## FePtCo (P3m1)
GGA-PBEsol results
conventional cell volume: 37.74 Å³
number of atoms in the cell: 3